Computed values

Al3As2PO12 (C2) by MACE-MPA-0 (machine-learned potential) => volume of the unit cell (Z = 2) 523.0 Å³, volume per atom 14.53 Å³
hexagonal Li2CaCrC2H2 (P63/mmc) by r2SCAN meta-GGA => volume of the conventional unit cell (16 atoms) 181.1 Å³
orthorhombic PdSbAs (Pmn21) by HSE12 => unit cell volume 124.9 Å³, number of atoms in the cell 6
monoclinic Co3NiGeSi3 (Pm) by PET-OMat-S (machine-learned potential) => unit cell volume (Z = 1) 97.80 Å³, volume per atom 12.22 Å³
Cr2In (I4/mmm) by vdW-DF3-opt1 => unit cell volume 85.10 Å³, number of atoms in the cell 6
orthorhombic InBNAs (Pmm2) by DFT (PBEsol) => cell volume V (Z = 1) 62.94 Å³
B19 MoIr (Pmma) by r2SCAN meta-GGA => conventional cell volume (Z = 2) 58.92 Å³, volume per atom 14.73 Å³
Al4N3P (P3m1) by PET-MAD-S 1.6 (machine-learned potential) => unit cell volume (Z = 1) 99.21 Å³
NaTcO(PO4) (Pna21) by r2SCAN meta-GGA => cell volume 858.2 Å³, number of formula units Z 8
monoclinic IrCoSi2 (P21) by MACE-MPA-0 (machine-learned potential) => unit cell volume (8 atoms) 96.91 Å³
rhombohedral In5Ga3As5Sb3 (R3m) by r2SCAN meta-GGA => unit cell volume (hexagonal axes) 1383 Å³, number of formula units Z 3, volume per atom 28.82 Å³
tetragonal Sc4Ru (I4/m) by r2SCAN meta-GGA => volume of the unit cell 217.3 Å³, number of atoms in the cell 10
orthorhombic Pt3ZnO6 (Cmmm) by PET-OMat-S (machine-learned potential) => conventional cell volume (20 atoms) 231.6 Å³
Cu2InGaO4 (P2/m) by PW91 => unit cell volume 103.1 Å³, number of atoms in the cell 8
cubic Lu6Ni16Si7 (Fm-3m) by r2SCAN meta-GGA => volume of the conventional unit cell (Z = 4) 1535 Å³
orthorhombic Hf5CrMn6 (Immm) by r2SCAN meta-GGA (remark: doubtful) => unit cell volume 416.0 Å³, number of atoms in the cell 24
orthorhombic Ti2VCrBC3 (Cmcm) by r2SCAN meta-GGA => unit cell volume (32 atoms) 300.5 Å³
δ-LiAlO2 by r2SCANh => cell volume V 122.9 Å³, number of formula units Z 4
delafossite CuScO2 (R-3m) by r2SCAN meta-GGA => volume of the unit cell (hexagonal axes, 12 atoms) 152.5 Å³
Ba2NCl (R-3m) by HSE06 hybrid DFT => volume of the conventional unit cell (hexagonal axes, Z = 3) 332.5 Å³, volume per atom 27.71 Å³
MnSn2O6 (P42/mnm) by r2SCAN+U => unit cell volume (Z = 2) 200.5 Å³
orthorhombic InCuSn8 (C222) by r2SCAN meta-GGA => unit cell volume 523.0 Å³, number of atoms in the cell 20
La2Pd4CdPb (P-3m1) by DFT (PBEsol) => unit-cell volume (8 atoms) 172.2 Å³
monoclinic Na2TlPuBr8 (P2/m) by r2SCAN+U => volume of the unit cell (Z = 1) 396.0 Å³, volume per atom 33.00 Å³